Simulation summary

LaAu₂Ga₂Sn (space group P3̄m1, trigonal) by DFT-r2SCAN -> interband part of Im ε(ω) at a photon energy of 0.5 eV 88, interband part of Im ε(ω) at a photon energy of 0.75 eV 62, interband part of Im ε(ω) at a photon energy of 1 eV 48, interband part of Im ε(ω) at a photon energy of 1.25 eV 42, interband part of Im ε(ω) at a photon energy of 1.5 eV 32, interband part of Im ε(ω) at a photon energy of 2 eV 23
La₂ScMg (space group P4/mmm, tetragonal) by DFT-r2SCAN -> interband part of Im ε(ω) at a photon energy of 3 eV 11, interband part of Im ε(ω) at a photon energy of 5 eV 3.1
YNiBN (space group P4/nmm, tetragonal) by DFT-r2SCAN -> interband part of Im ε(ω) at a photon energy of 0.5 eV 24, interband part of Im ε(ω) at a photon energy of 0.75 eV 12, interband part of Im ε(ω) at a photon energy of 1 eV 17, interband part of Im ε(ω) at a photon energy of 1.25 eV 11, interband part of Im ε(ω) at a photon energy of 1.5 eV 7.3, interband part of Im ε(ω) at a photon energy of 2 eV 6.0
PdGa₂Al (space group Cmcm, orthorhombic) by DFT-r2SCAN -> interband part of Im ε(ω) at a photon energy of 0.5 eV 38, interband part of Im ε(ω) at a photon energy of 0.75 eV 44, interband part of Im ε(ω) at a photon energy of 1 eV 39, interband part of Im ε(ω) at a photon energy of 1.25 eV 36, interband part of Im ε(ω) at a photon energy of 1.5 eV 36, interband part of Im ε(ω) at a photon energy of 2 eV 36
Sr4SnBi (space group P4/mmm) by DFT-r2SCAN -> interband part of Im ε(ω) at a photon energy of 3 eV 14, interband part of Im ε(ω) at a photon energy of 5 eV 5.2
Mg2RuAl3 (space group P63/mmc) by DFT-r2SCAN -> interband part of Im ε(ω) at a photon energy of 3 eV 16, interband part of Im ε(ω) at a photon energy of 5 eV 8.0
Sc₆PSe₂S₃ (space group C2/m, monoclinic) by DFT-r2SCAN -> interband part of Im ε(ω) at a photon energy of 3 eV 2.5, interband part of Im ε(ω) at a photon energy of 5 eV 7.1
TiNiH₃ (space group Cmcm, orthorhombic) by DFT-r2SCAN -> interband part of Im ε(ω) at a photon energy of 3 eV 8.5, interband part of Im ε(ω) at a photon energy of 5 eV 5.7
LaRhPt (space group P6̄m2, hexagonal) by DFT-r2SCAN -> interband part of Im ε(ω) at a photon energy of 0.5 eV 15, interband part of Im ε(ω) at a photon energy of 0.75 eV 13, interband part of Im ε(ω) at a photon energy of 1 eV 20, interband part of Im ε(ω) at a photon energy of 1.25 eV 31, interband part of Im ε(ω) at a photon energy of 1.5 eV 40, interband part of Im ε(ω) at a photon energy of 2 eV 33
Cu₆Au₂Al (space group C2/m, monoclinic) by DFT-r2SCAN -> interband part of Im ε(ω) at a photon energy of 0.5 eV 79, interband part of Im ε(ω) at a photon energy of 0.75 eV 39, interband part of Im ε(ω) at a photon energy of 1 eV 28, interband part of Im ε(ω) at a photon energy of 1.25 eV 23, interband part of Im ε(ω) at a photon energy of 1.5 eV 16, interband part of Im ε(ω) at a photon energy of 2 eV 8.8
ZrPd6Zn (space group P4/mmm) by DFT-r2SCAN -> interband part of Im ε(ω) at a photon energy of 0.5 eV 49, interband part of Im ε(ω) at a photon energy of 0.75 eV 23, interband part of Im ε(ω) at a photon energy of 1 eV 17, interband part of Im ε(ω) at a photon energy of 1.25 eV 20, interband part of Im ε(ω) at a photon energy of 1.5 eV 20, interband part of Im ε(ω) at a photon energy of 2 eV 34
MgRhIrGa (space group F-43m) by DFT-r2SCAN -> interband part of Im ε(ω) at a photon energy of 0.5 eV 22, interband part of Im ε(ω) at a photon energy of 0.75 eV 15, interband part of Im ε(ω) at a photon energy of 1 eV 11, interband part of Im ε(ω) at a photon energy of 1.25 eV 10, interband part of Im ε(ω) at a photon energy of 1.5 eV 12, interband part of Im ε(ω) at a photon energy of 2 eV 15
Ca₂Ni₄SbAs₃ (space group P4̄m2, tetragonal) by DFT-r2SCAN -> interband part of Im ε(ω) at a photon energy of 0.5 eV 67, interband part of Im ε(ω) at a photon energy of 0.75 eV 42, interband part of Im ε(ω) at a photon energy of 1 eV 29, interband part of Im ε(ω) at a photon energy of 1.25 eV 19, interband part of Im ε(ω) at a photon energy of 1.5 eV 12, interband part of Im ε(ω) at a photon energy of 2 eV 8.2
CaIrZn3 (space group P4/nmm) by DFT-r2SCAN -> interband part of Im ε(ω) at a photon energy of 3 eV 9.0, interband part of Im ε(ω) at a photon energy of 5 eV 6.0
YbPt₂Si (space group Pnma, orthorhombic) by DFT-r2SCAN -> interband part of Im ε(ω) at a photon energy of 3 eV 13, interband part of Im ε(ω) at a photon energy of 5 eV 6.6
SrTiRh (space group P4/nmm) by DFT-r2SCAN -> interband part of Im ε(ω) at a photon energy of 3 eV 9.1, interband part of Im ε(ω) at a photon energy of 5 eV 8.3
Ca2Au7 (space group Cmcm) by DFT-r2SCAN -> interband part of Im ε(ω) at a photon energy of 0.5 eV 104, interband part of Im ε(ω) at a photon energy of 0.75 eV 72, interband part of Im ε(ω) at a photon energy of 1 eV 34, interband part of Im ε(ω) at a photon energy of 1.25 eV 25, interband part of Im ε(ω) at a photon energy of 1.5 eV 23, interband part of Im ε(ω) at a photon energy of 2 eV 13
Ca2Pd5Sb2 (space group P4/mmm) by DFT-r2SCAN -> interband part of Im ε(ω) at a photon energy of 3 eV 8.5, interband part of Im ε(ω) at a photon energy of 5 eV 4.4
MgCo₂IrC (space group P4/mmm, tetragonal) by DFT-r2SCAN -> interband part of Im ε(ω) at a photon energy of 0.5 eV 9.1, interband part of Im ε(ω) at a photon energy of 0.75 eV 17, interband part of Im ε(ω) at a photon energy of 1 eV 29, interband part of Im ε(ω) at a photon energy of 1.25 eV 31, interband part of Im ε(ω) at a photon energy of 1.5 eV 30, interband part of Im ε(ω) at a photon energy of 2 eV 24
CuZn3 (space group Cmcm) by DFT-r2SCAN -> interband part of Im ε(ω) at a photon energy of 3 eV 18, interband part of Im ε(ω) at a photon energy of 5 eV 4.3
BiU₃N₄ (space group P4/mmm, tetragonal) by DFT-r2SCAN -> interband part of Im ε(ω) at a photon energy of 0.5 eV 35, interband part of Im ε(ω) at a photon energy of 0.75 eV 28, interband part of Im ε(ω) at a photon energy of 1 eV 25, interband part of Im ε(ω) at a photon energy of 1.25 eV 15, interband part of Im ε(ω) at a photon energy of 1.5 eV 12, interband part of Im ε(ω) at a photon energy of 2 eV 14
Ca2Au7Sn (space group P-4m2) by DFT-r2SCAN -> interband part of Im ε(ω) at a photon energy of 3 eV 8.2, interband part of Im ε(ω) at a photon energy of 5 eV 5.5
Y6AsTe3Se2 (space group C2/m) by r2SCAN+rVV10 -> interband part of Im ε(ω) at a photon energy of 3 eV 3.5, interband part of Im ε(ω) at a photon energy of 5 eV 8.5
Sr2Ir3AgSb4 (space group P-4m2) by DFT-r2SCAN -> interband part of Im ε(ω) at a photon energy of 3 eV 6.2, interband part of Im ε(ω) at a photon energy of 5 eV 8.4